{"compound": "Zr2Ni2AlBi", "space_group": "I-42d", "system": "electrons", "method": "r²SCAN+SOC", "remark": "The undoped crystal's own electrons and holes change the coefficient by 10 μV/K or more up to 10¹⁸ per cm³ at 600 K and up to 10¹⁹ at 900 K, and the second set's often at heavier doping and lower temperature too. Those values hang on the gap, and on giving electrons and holes the same relaxation time. HSE06 gives these bands a gap of 0.68 eV", "Seebeck coefficient at 300 K (doping 1e+18 per cm³) [μV/K]": -549, "Seebeck coefficient at 300 K (doping 1e+19 per cm³) [μV/K]": -355, "Seebeck coefficient at 300 K (doping 1e+20 per cm³) [μV/K]": -181, "Seebeck coefficient at 300 K (doping 1e+21 per cm³) [μV/K]": -50}
{"compound": "Sr2O(CN2)", "space_group": "R-3m", "system": "holes", "method": "r²SCAN+SOC", "Seebeck coefficient at 300 K (doping 1e+18 per cm³) [μV/K]": 634, "Seebeck coefficient at 300 K (doping 1e+19 per cm³) [μV/K]": 437, "Seebeck coefficient at 300 K (doping 1e+20 per cm³) [μV/K]": 250, "Seebeck coefficient at 300 K (doping 1e+21 per cm³) [μV/K]": 113}
{"compound": "CsHSeO4 (caesium hydrogen selenate)", "space_group": "P2_1/c", "system": "electrons", "method": "r²SCAN+SOC", "Seebeck coefficient at 300 K (doping 1e+18 per cm³) [μV/K]": -426, "Seebeck coefficient at 300 K (doping 1e+19 per cm³) [μV/K]": -234, "Seebeck coefficient at 300 K (doping 1e+20 per cm³) [μV/K]": -80}
{"compound": "SrCF", "space_group": "C2/m", "system": "holes", "method": "HSE06+SOC", "remark": "The holes are so heavy that they may hop rather than move in bands, which the calculation assumes", "Seebeck coefficient at 300 K (doping 1e+18 per cm³) [μV/K]": 809, "Seebeck coefficient at 300 K (doping 1e+19 per cm³) [μV/K]": 610, "Seebeck coefficient at 300 K (doping 1e+20 per cm³) [μV/K]": 412, "Seebeck coefficient at 300 K (doping 1e+21 per cm³) [μV/K]": 216}